First-principles data

Formula  Space group  Functional  Speed of sound (longitudinal, polycrystalline) [km s⁻¹]  Isotropic aggregate V<sub>S</sub> [km s⁻¹]  Debye temperature Θ<sub>D</sub> from the average sound velocity [K]
TaP (tantalum phosphide)  Fm-3m  PET-OMAD-S (machine-learned potential)  5.016  2.395  319.6
TaZn<sub>7</sub>  Fm-3m  PET-OMAD-S (machine-learned potential)  4.238  2.092  286.7
WVO<sub>4</sub>  Imm2  PBEsol  5.585  2.284  298.2